{"compound": "Ta2VF12", "space_group": "P-1", "method": "r²SCAN+U+rVV10", "electron affinity EEA of the free-standing monolayer [eV]": 3.85, "monolayer total magnetic moment [μB per formula unit]": 3, "monolayer thickness between outermost atomic centers [Å]": 7.54, "interlayer d-spacing of the bulk [Å]": 8.30, "closest interlayer contact distance [Å]": 2.78}
{"compound": "HfSe2S", "space_group": "P21/m", "method": "r²SCAN+rVV10", "electron affinity EEA of the free-standing monolayer [eV]": 5.02, "monolayer thickness between outermost atomic centers [Å]": 6.02, "interlayer d-spacing of the bulk [Å]": 9.25, "closest interlayer contact distance [Å]": 3.90}
{"compound": "SnP2O6F2", "space_group": "P-3", "method": "r²SCAN+rVV10", "electron affinity EEA of the free-standing monolayer [eV]": 3.35, "monolayer thickness between outermost atomic centers [Å]": 6.27, "single-layer strain on separation from the parent crystal [%]": -0.4, "interlayer d-spacing of the bulk [Å]": 6.66, "closest interlayer contact distance [Å]": 2.92}